crystal; space group; functional; result
Mn3Sn; No. 223; r2SCAN meta-GGA; "cell volume V 134.1 Å³; number of atoms in the cell 8"
AsGa2AlN4; No. 6; PET-OMAD-S+D3(BJ) (machine-learned potential); unit cell volume (8 atoms) 92.16 Å³
Ga3As2N; Cmc21; PET-MAD-S 1.6 (machine-learned potential); "conventional cell volume 435.7 Å³; number of atoms in the cell 24; volume per atom 18.15 Å³"
InOsO4; P-421m; r2SCAN meta-GGA; volume of the unit cell (12 atoms) 141.8 Å³
TaNbRu2; No. 123; rev-vdW-DF2; "unit-cell volume 63.38 Å³; number of formula units Z 1; volume per atom 15.85 Å³"
KCuScSe3; No. 11; r2SCAN+rVV10; unit-cell volume (12 atoms) 296.0 Å³
ZrSnS3Se; No. 156; rVV10; "cell volume 145.5 Å³; number of atoms in the cell 6"
GaAlIn3BP6; No. 8; r2SCAN meta-GGA; unit cell volume (Z = 2) 508.7 Å³
GaAlP2; No. 156; DFT-LDA; "conventional cell volume 79.64 Å³; number of formula units Z 1"
PtAg3; No. 194; r2SCAN meta-GGA; "volume of the conventional unit cell (8 atoms) 133.4 Å³; volume per atom 16.68 Å³"
zinc indium selenide (ZnIn2Se4); No. 227; r2SCAN meta-GGA; unit cell volume (Z = 8) 1394 Å³
Ba4Zn; No. 221; r2SCAN meta-GGA; cell volume V (5 atoms) 297.4 Å³
alpha-magnesium antimonide; -; revPBE; "volume of the unit cell 138.3 Å³; number of atoms in the cell 5"
La2Rh; Pnnm; BEEF-vdW; volume of the conventional unit cell (Z = 2) 200.2 Å³
TiSnS4; No. 156; PBE+D3(BJ); "cell volume V 123.8 Å³; number of atoms in the cell 6"
CdZn3O4; No. 1; WC; "unit-cell volume 102.5 Å³; number of formula units Z 1"
NaAg2BiTe4; Fmm2; GGA-PBEsol; unit cell volume (32 atoms) 1120 Å³
YSc4GaN6; No. 5; MACE-MPA-0 (machine-learned potential); "unit cell volume 282.7 Å³; number of atoms in the cell 24"
Au2HgSnTeSe3; No. 8; PET-OMat-S (machine-learned potential); unit cell volume (16 atoms) 484.0 Å³
Li4Sr3Si2N6; No. 12; r2SCAN meta-GGA; unit cell volume (30 atoms) 365.4 Å³
Fe3NbV2(PO4)6; No. 146; r2SCAN+U; cell volume (hexagonal axes, Z = 3) 1331 Å³
Mn3B4; Immm; HSEsol; "volume of the unit cell 114.2 Å³; number of formula units Z 2"
antiperovskite Ca3SnO; Pm-3m; revPBE+D3(BJ); "unit cell volume 108.7 Å³; number of atoms in the cell 5"
Au3NbSe3Te; No. 160; PET-OMat-S+D3(BJ) (machine-learned potential); "volume of the unit cell (hexagonal axes) 658.7 Å³; number of formula units Z 3"